Calculated properties

* monoclinic Y$_{4}$Te$_{3}$SeS$_{3}$ in C2, No. 5: r2SCAN a-axis length 6.800 angstrom, lattice parameter b 13.91 angstrom, lattice parameter c 6.816 angstrom, theoretical density 4.844 g/cm^3, average nearest-neighbor distance ⟨d$_{NN}$⟩ 2.762 angstrom, conventional unit cell angle β 103.8 degrees